DFT results

r²SCAN gives Ba8Ag3Au2 (Cmmm) a total magnetic moment of 0.48 μB per formula unit.